Calculated properties

Task: estimate the GGA-PBE result for PrB6 (Pm-3m).
Answer: unit cell volume 71.26 Å³ and number of formula units Z 1